Computed values

When SrMnAs2 (Imm2) is calculated with r2SCAN, the net moment is 0.00 μB/formula unit.